Computed values

HSEsol predicts that NaAgSe (space group P4/nmm) has a magnetic moment of 0.00 μB/formula unit.
r2SCAN meta-GGA gives CrNaGe₂O₆ (space group C2/c, #15) (remark: the magnetic order is undecided) a magnetic moment of 3.0 μB/formula unit.